Within r2SCAN+rVV10 with HSE06 band edges, I-42d CuInS2(110) on P21/c LaTaO4(100) is found to have a valence offset (film less substrate) of 2.88 eV and a conduction offset (film less substrate) of -0.930 eV.

Within r2SCAN+rVV10 with HSE06 band edges, P-62m SrAs(10-10) on Fd-3m Ge(100) is found to have a valence offset (film less substrate) of -0.429 eV and a conduction offset (film less substrate) of -0.528 eV.

Pm-3m K3OI(110) on Pbcn CaNb2O6(010) was studied in r2SCAN+rVV10 with HSE06 band edges, where its valence offset (film less substrate) equals 4.33 eV and its conduction offset (film less substrate) equals 1.40 eV.

InGaSb2(100) [zincblende (110)] grown on InAs(110) was studied in HSE06 (remark: not checked against measurements), where its valence offset (film less substrate) equals 0.70 eV and its conduction offset (film less substrate) equals 0.53 eV.

FeGa3(001) grown on RuSe2(100) was studied in r2SCAN+rVV10 with HSE06 band edges, where its valence offset (film less substrate) equals 0.142 eV and its conduction offset (film less substrate) equals -0.164 eV.

ZnSnAs2(110) grown on GaAs(110) was studied in r2SCAN+rVV10 (remark: not checked against measurements), where its valence offset (film less substrate) equals 0.11 eV and its conduction offset (film less substrate) equals -0.54 eV.

Within r2SCAN+rVV10 with HSE06 band edges, Si(110) grown on ZnSe(110) is found to have a valence offset (film less substrate) of 0.74 eV and a conduction offset (film less substrate) of -0.49 eV. Measurements on the interface of Si with ZnSe find a valence band offset of 1.25 eV (in size, amorphous Si on cleaved ZnSe, photoemission) and a conduction band offset of 0.22 eV (ZnSe's edge is the higher, amorphous Si on cleaved ZnSe, photoemission).

PbS(100) grown on K2PtCl6(100) was studied in r2SCAN+rVV10 with HSE06 band edges, where its valence offset (film less substrate) equals 2.21 eV.